Calculated properties

Compound  Space group  Case  Theory  Remark  Result
Ba3B6O11F2  P21  -  r2SCAN  -  maximum thickness-shear electromechanical coupling coefficient k² 1.5 %; largest effective transverse piezoelectric coefficient of a clamped film 0.29 C m⁻²; maximum energy harvesting figure of merit 1.1 GPa
perovskite RhLaO3  -  C on the O site (C_O), 4c position, (x, y, z) = (0.48, 0.25, 0.6)  r²SCAN with HSE06 band edges  further charges may be stable  (+/0) charge transition level above the VBM 1.24 eV; (+/0) charge transition level below the CBM 0.89 eV
SnZnSr2N  P21/m  -  r²SCAN+rVV10  -  N(E_F) including spin-orbit coupling 0.42 per eV per atom
Y2ZnO4  Fd-3m  -  LDA  doubtful: it includes the strain energy of another functional's geometry  ΔH_f -3.14 eV/atom
C8H20N14Ni  P-1  -  r²SCAN+rVV10  -  n(H 1s) per atom summed over filled states 0.6; mean energy of the filled hydrogen 1s states measured from the valence band edge -6.18 eV
C14H12S6  C2/c  -  r²SCAN+rVV10 shifted to the HSE06 gap  -  static index of refraction (electronic only) 1.98; high-frequency dielectric constant 3.91; refractive index n (λ = 589 nm) 2.07; static electronic birefringence 0.629; double refraction for 589 nm light 0.779; Abbe number 11
Ga2ZnAgCa  I-4m2  -  r2SCAN  -  λ_dip (reflectance) 510 nm; reflectivity at the dip 47 %
Hf3AlN  Cmcm  -  r2SCAN  -  rms Fermi velocity 0.46 ×10⁶ m/s; Allen–Dynes logarithmically averaged phonon energy 18 meV; α²F(ω)/ω-weighted RMS phonon energy 27 meV; product λ⟨ω²⟩ of electron-phonon coupling strength and mean-square phonon energy 290 meV²; λ-weighted median phonon energy 15 meV; highest phonon energy ħω_max 66 meV
Ta2Ti2Se7Te  Pm  -1% equibiaxial strain in (001)  r²SCAN+D3(BJ)  -  DOS within ~0.4 eV of E_F 0.420 states/eV per atom; strain energy E_s 2.320 meV per atom; mean in-plane stress σ_∥ (positive = tensile) -1.581 GPa
Tm2O2S (0001) (P-3m1) covered by WSe2 (0001) (P63/mmc)  -  -  r²SCAN+rVV10  -  work per unit area to separate the interface into two free surfaces 0.364 J/m2; shortest nearest-neighbour distance across the interface 3.28 angstrom; interfacial dipole energy -0.104 eV
Y5As4S  I4/m  -  r2SCAN  -  CIE L* 64; CIELAB a* -1; b* (CIELAB color) -1; CIE 1976 a,b chroma 2
MoSeS  P-3m1  (0001) surface, ending in S over Mo  r²SCAN+rVV10  -  E_surf 0.19 J/m2
Hf4Ca4O11  Pm  -  r2SCAN  -  largest linear electro-optic coefficient 8.83 pm/V; largest EO figure of merit n³r 109 pm/V; maximum n³r/ε with ε along the applied field 3.42 pm/V
Ti3RhGa2  P4/mmm  -  r2SCAN  -  ε_2^inter(3 eV) 18; ε_2^inter(5 eV) 14
amorphous Si50K30B20 oxide  -  -  r²SCAN+rVV10  a learned potential made the glass; the cells have voids  harmonic specific heat at 500 K 0.956 kJ/(kg K); harmonic specific heat at 600 K 1.01 kJ/(kg K)
C15H14CuIN6O2  P-1  -  r²SCAN+rVV10  -  I quadrupolar coupling constant C_Q (absolute value) 409 MHz; highest pure quadrupole resonance frequency of iodine 113 MHz
SrTiH4  R-3m  at 2 GPa  HSE06  -  lowest zone-center optical phonon frequency (negative if imaginary) 132.7 cm-1
MoAlBa2O6  C2/m  -  r²SCAN+U  -  volume per atom 13.3 Å^3/atom
amorphous Al0.76Ti0.24O1.62  -  -  r²SCAN with HSE06's shift  a learned potential made the glass  calculated Tauc gap energy E_T 4.358 eV; n(633 nm) 1.876
Ca2MnRhO6  P21/m  -  r²SCAN+U  -  saturation magnetization 0.21 T; spin polarization of the density of states at the Fermi level 100 %
AgPt3Sr2Ge4  P-4m2  -  r2SCAN  -  worst-axis resistivity scaling figure of merit ρ_0 × λ 40.3 ×10⁻¹⁶ Ω m²
TmPm2Cs3Te6  C2/m  -  r²SCAN+rVV10  4f levels left out  calculated minimum direct band gap 2.05 eV; calculated fundamental gap including spin–orbit effects 1.21 eV; calculated lowest direct energy gap with spin–orbit effects 1.93 eV
InSc2Mg  Pmmm  -  PBEsol  -  ΔH_f -0.29 eV/atom
Mn2Sr2OSe2F2  I4/mmm  -  PBEsol  -  ΔH_f -2.17 eV/atom